tetragonal Mo2VRh (space group P4/mmm, #123), with the lattice vectors of Ta2VRh by r2SCAN → product of resistivity and electron mean free path in the ab plane 8.017 10⁻¹⁶ Ω m², ρλ figure of merit for c-axis transport 9.209 10⁻¹⁶ Ω m²
tetragonal RhPtNi2Ge2 (space group P4mm, #99) by PBEsol → product of resistivity and electron mean free path in the ab plane 16.34 10⁻¹⁶ Ω m², ρλ figure of merit for c-axis transport 15.83 10⁻¹⁶ Ω m², ν_H 0.373, longitudinal wave speed c_L in a polycrystal 4.984 km/s, transverse sound velocity v_t of the polycrystalline aggregate 2.243 km/s, θ_D^el 319.6 K
tetragonal Ti3WNi2 (space group P4/mmm, #123) by PBEsol → product of resistivity and electron mean free path in the ab plane 6.837 10⁻¹⁶ Ω m², ρλ figure of merit for c-axis transport 13.42 10⁻¹⁶ Ω m², ν_H 0.358, longitudinal wave speed c_L in a polycrystal 5.364 km/s, transverse sound velocity v_t of the polycrystalline aggregate 2.521 km/s, θ_D^el 350.6 K
trigonal BaYPd2P2 (space group P-3m1, #164) by PBEsol → product of resistivity and electron mean free path in the ab plane 17.22 10⁻¹⁶ Ω m², ρλ figure of merit for c-axis transport 852.1 10⁻¹⁶ Ω m², ν_H 0.312, longitudinal wave speed c_L in a polycrystal 4.774 km/s, transverse sound velocity v_t of the polycrystalline aggregate 2.494 km/s, θ_D^el 302.1 K
tetragonal WMoPt2 (space group I4/mmm, #139), with the lattice vectors of WMoRh2 by r2SCAN → product of resistivity and electron mean free path in the ab plane 9.835 10⁻¹⁶ Ω m², ρλ figure of merit for c-axis transport 7.982 10⁻¹⁶ Ω m²
tetragonal Mo4CuGa (space group I422, #97) by PBEsol → product of resistivity and electron mean free path in the ab plane 25.86 10⁻¹⁶ Ω m², ρλ figure of merit for c-axis transport 20.33 10⁻¹⁶ Ω m², ν_H 0.345, longitudinal wave speed c_L in a polycrystal 5.812 km/s, transverse sound velocity v_t of the polycrystalline aggregate 2.824 km/s, θ_D^el 386.6 K
tetragonal TiZr2 (space group I4/mmm, #139), with the lattice vectors of HfZr2 by r2SCAN → product of resistivity and electron mean free path in the ab plane 7.103 10⁻¹⁶ Ω m², ρλ figure of merit for c-axis transport 12.25 10⁻¹⁶ Ω m²